When ordered CuIn₀.₅Al₀.₅Se₂ (I-4, no. 82) is calculated with r2SCAN+rVV10, the formation energy from the elements is -0.6 eV atom⁻¹.

When C₈H₂₈Cl₈N₄O₂Sn (P-1, no. 2) is calculated with r2SCAN+rVV10, the formation energy from the elements is -0.6 eV atom⁻¹.

When In₂TlCsICl₃ (P1, no. 1) (P1 order with 45% unlike pairs) is calculated with LDA (remark: doubtful: it includes the strain energy of another functional's geometry), the formation energy from the elements is -1.1 eV atom⁻¹.

We ran r2SCAN+rVV10 on AuSrBaI (R3m, no. 160) and found that its formation energy from the elements is -1.2 eV atom⁻¹.

We ran r2SCAN+rVV10 on copper dialuminide (CuAl₂) (Cmce, no. 64) and found that its formation energy from the elements is -0.2 eV atom⁻¹. As measured, CuAl2 (θ, I4/mcm) has a formation enthalpy of -40.2 kJ/mol, or -0.139 eV/atom.

When KSnSe3 (P-1) is calculated with r2SCAN+rVV10, the formation energy from the elements is -0.8 eV atom⁻¹.

When Cd₄OSe₃ (Pmn2₁, no. 31) is calculated with SevenNet-l3i5+D3(BJ) (machine-learned potential), the formation energy from the elements is -0.7 eV atom⁻¹.

We ran r2SCAN on Sr2NiRhIn4 (Amm2) and found that its formation energy from the elements is -0.5 eV atom⁻¹.